First-principles data

According to rev-vdW-DF2, NaCl-type SnSe has a unit cell volume (Z = 4) of 217.8 Å³. According to HSEsol, CdHgS2 (space group Pmc2_1) has a unit cell volume of 199.4 Å³ and a number of formula units Z of 2. At the r²SCAN level, Na2TaWO6 (space group R32) shows a unit-cell volume (hexagonal axes) of 700.2 Å³, a number of atoms in the cell of 60 and a volume per atom of 11.67 Å³. At the PBE level, Ti3CoPd2Ge3 (space group Amm2) shows a unit cell volume (Z = 2) of 273.2 Å³ and a volume per atom of 15.18 Å³. According to PET-OMat-S (machine-learned potential), Pd9Ni2Au (space group P4/mmm) has a unit cell volume (Z = 1) of 178.3 Å³. At the r2SCAN+D3(BJ) level, Zr4Te5S3 (space group Cm) shows a unit cell volume (24 atoms) of 683.9 Å³ and a volume per atom of 28.50 Å³. According to r²SCAN, K2LiNbF6 (space group I4/mmm) has a cell volume of 276.8 Å³ and a number of formula units Z of 2. At the r²SCAN level, In2Al2AsPSb2 (space group Pm) shows a cell volume V of 224.3 Å³ and a number of formula units Z of 1.